DFT results

MgZrAgSn in Pmmm by r²SCAN → total DOS at the Fermi energy calculated with SOC 0.37 per eV per atom
BaY2Te4 in Pnma, orthorhombic, point defect Mg_Y, 4c (0.06, 0.25, 0.39) by r2SCAN+rVV10 with HSE06 band edges → (0/1-) charge transition level above the VBM 0.03 eV, (0/1-) charge transition level below the CBM 1.38 eV
strontium orthostannate in Cmce, orthorhombic, (100) in-plane biaxial strain of -3%, no out-of-plane cell relaxation by rigid-ion Morse (force field) (remark: doubtful) → strain energy 24.46 meV atom⁻¹, avg. in-plane stress (+ = tension) -9.425 GPa
FePd5 in R32, rhombohedral by r²SCAN → spontaneous magnetization 0.66 T, spin polarization at the Fermi level -56 %
Y3CoCu in C2/m, monoclinic by r²SCAN → net spin moment 0.00 Bohr magnetons per atom
Sr2CaMg in P4mm, tetragonal, (1 0 0) slab, top layer SrCa, then SrMg by r²SCAN → work function Φ 2.74 eV
MgZrSe2 in P63/mmc, hexagonal by r²SCAN → heat of formation -1.43 eV/atom
ZnNiSnF6 in P312 by r2SCAN+U → EFG tensor eigenvalue Vzz for Zn 1.09 ×10²¹ V/m², ηQ(Zn) 0.00, absolute value of the nuclear quadrupole coupling constant of zinc 3.21 MHz, highest Zn NQR frequency 0.962 MHz, EFG tensor eigenvalue Vzz for Ni 0.169 ×10²¹ V/m², ηQ(Ni) 0.01
Rb2CdSiTe4 in I-42m, tetragonal by HSE06 → average electron effective mass 0.39 m0
kesterite-type Cu2ZnSiTe4 by HSE06 → theoretical lowest direct bandgap 1.45 eV; vs experiment: Cu2ZnSiTe4 (stannite, I-42m): band gap = 1.47 eV (300 K, direct)
CdIn4Sb4Se in R3m, rhombohedral by r2SCAN+rVV10 with the gap of HSE06, with independent particles → Im(ñ) of the film at 193 nm 2.22, optical constant n of the film at a wavelength of 193 nm 1.04
Y3Zn2Si4 in C2/m, monoclinic by r²SCAN → interband part of Im ε(ω) at a photon energy of 3 eV 12, interband part of Im ε(ω) at a photon energy of 5 eV 10